DFT results

[r2SCAN meta-GGA] tetragonal V4Ni5 (I4/mmm): vanadium 3d occupation number per atom = 4.0, band center ε_3d − EF of occupied V states = -2.09 eV, nickel 3d occupation number per atom = 8.8, band center ε_3d − EF of occupied Ni states = -2.39 eV
[r2SCAN+rVV10] rhombohedral K4Ce3InSe8 (R-3m): potassium 3p occupation number per atom = 6.0, band center ε_3p − EF of occupied K states = -14.32 eV, cerium 5d occupation number per atom = 1.7, indium 5s occupation number per atom = 1.0
[r2SCAN meta-GGA] cubic YScZnGa (F-43m): yttrium 4d occupation number per atom = 2.5, band center ε_4d − EF of occupied Y states = -2.13 eV, scandium 3d occupation number per atom = 1.9, band center ε_3d − EF of occupied Sc states = -1.52 eV, zinc 3d occupation number per atom = 9.9, band center ε_3d − EF of occupied Zn states = -7.40 eV
[r2SCAN meta-GGA] MgPd6As2 (C2/m): palladium 4d occupation number per atom = 9.3, band center ε_4d − EF of occupied Pd states = -3.02 eV, arsenic 4s occupation number per atom = 1.7, band center ε_4s − EF of occupied As states = -11.88 eV, arsenic 4p occupation number per atom = 3.5, band center ε_4p − EF of occupied As states = -4.84 eV
[r2SCAN+rVV10] rhombohedral CsGaAl2I8 (R-3): cesium 5p occupation number per atom = 6.0, centre of gravity of the occupied Cs 5p states with respect to the top of the valence band = -7.75 eV, gallium 4s occupation number per atom = 2.0, centre of gravity of the occupied Ga 4s states with respect to the top of the valence band = -3.19 eV, gallium 4p occupation number per atom = 1.1, aluminum 3p occupation number per atom = 1.8
[r2SCAN+U] triclinic Tl2Np3TeO12 (P-1): oxygen 2p occupation number per atom = 4.6, centre of gravity of the occupied O 2p states with respect to the top of the valence band = -3.04 eV
[r2SCAN meta-GGA] monoclinic Na2Zn2O3 (P21/c): zinc 3d occupation number per atom = 9.9, centre of gravity of the occupied Zn 3d states with respect to the top of the valence band = -4.82 eV, oxygen 2p occupation number per atom = 5.4, centre of gravity of the occupied O 2p states with respect to the top of the valence band = -2.34 eV
[r2SCAN meta-GGA] orthorhombic LaNi2In (Pmma): lanthanum 5d occupation number per atom = 2.4, band center ε_5d − EF of occupied La states = -2.51 eV, lanthanum 4f occupation number per atom = 0.2, band center ε_4f − EF of occupied La states = -1.68 eV, nickel 3d occupation number per atom = 8.9, band center ε_3d − EF of occupied Ni states = -1.81 eV